Crystal & Symmetry & Case & Functional & Remark & Result \\
\hline
In2 Mo1 O8 Te1 & Cmmm & - & r²SCAN & - & ΔEf -1.67 eV atom⁻¹ \\
N3 Ru1 Ti1 Zr1 & P312 & - & r²SCAN & - & ΔEf -1.08 eV atom⁻¹ \\
Ag2 Hg1 S4 Sn1 & I-42m & (001) surface, top layer half a plane of Ag, then 2 S & r2SCAN+rVV10 & - & direction-averaged surface stress (tensile positive) 0.2 N/m \\
Fe2 Si3 Y1 & Cmcm & - & r²SCAN & - & resistivity–mean free path product along the worst axis 26.7 ×10⁻¹⁶ Ω m² \\
C8H10CuNS & R3 & - & r2SCAN+rVV10 & - & elastic stiffness constant C15 1.1 GPa \\
Sc3In–Si(111) interface & - & - & r²SCAN & - & interfacial energy σ -0.59 J/m² \\
a-La2Si2O7/InAlAs2 & - & - & r²SCAN & a learned potential made the glass; this method failed its lab check & density of the insulating layer 4.480 g/cm³; electronic dielectric constant of the gate insulator 3.163 \\
Bi4 Ru1 & P4/nbm & - & r2SCAN+rVV10 & - & partial DOS of Ru 4d states at EF per eV and Ru atom 0.84; partial DOS of Bi 6s states at EF per eV and Bi atom 0.047; partial DOS of Bi 6p states at EF per eV and Bi atom 0.37 \\
Br1 Cs1 F2 & R-3m & - & r²SCAN & - & ΔE(VB1–VB2) 0.00 eV \\
LaMgNi4 & F-43m & (100) surface, ending in half a plane of Mg over 2 Ni & r²SCAN & - & work function Φ 3.76 eV \\
Hf3 Ir2 Os4 Sc3 & Pmm2 & - & r²SCAN & - & net spin moment 0.00 μB per atom \\
Ca1 Pb2 Sn1 Te4 & P4/mmm & - & mBEEF & - & V/N 33.6 Å^3/atom \\
Ba2 In1 La1 Se4 & P2/m & - & r2SCAN+rVV10 & - & G 21.7 GPa; modulus of elasticity 55.4 GPa; Poisson ratio (ν) 0.28; density 5.29 g/cm³; bulk modulus of elasticity 41.6 GPa; universal elastic anisotropy (AU) 1.5 \\
Ge1 In2 Se1 & I-42d & - & HSE06 + spin-orbit coupling & - & intrinsic thermopower at 300 K -615 μV K⁻¹; intrinsic thermopower at 600 K -281 μV K⁻¹; intrinsic thermopower at 900 K -179 μV K⁻¹ \\
Ba2 Rh2 Zn1 & R-3m & - & HSE06 & - & ΔEf -0.40 eV atom⁻¹ \\
delafossite AgScO2 & R-3m & Ag on Sc's site, in equilibrium with the phases into which the crystal would decompose & r2SCAN with HSE06 band edges & - & E_form at the VBM (q = -1) 2.75 eV; E_form at the VBM (q = -2) 4.69 eV \\